Q: What does r2SCAN+rVV10 give for trigonal Zr2SnSe6 [P-31m]?
A: The energy of formation is -1.13 eV per atom.